Simulation summary

[r2SCAN+rVV10] calcium cerium thorium arsenide (Ca2CeThAs4) (No. 10): formation energy per atom = -1.55 eV per atom
[rVV10] Ga5PN2Sb2 (No. 160) (remark: doubtful: it includes the strain energy of another functional's geometry): formation energy per atom = 0.09 eV per atom
[DFT (PBEsol)] sodium strontium lanthanum bromide (NaSrLaBr6) (No. 143): formation energy per atom = -2.13 eV per atom
[r2SCAN+rVV10] HoCl2F (No. 71): formation energy per atom = -3.28 eV per atom
[r2SCAN meta-GGA] calcium scandium germanate (No. 230): formation energy per atom = -2.93 eV per atom
[vdW-DF-cx] yttrium platinum boride (YPt6B2) (No. 191) (remark: doubtful: it includes the strain energy of another functional's geometry): formation energy per atom = -0.63 eV per atom
[DFT (PBEsol)] Zr2TaNbNi4Ge8 (I4mm): formation energy per atom = -0.53 eV per atom
[r2SCAN meta-GGA] Y6SnSiC2 (No. 225): formation energy per atom = -0.72 eV per atom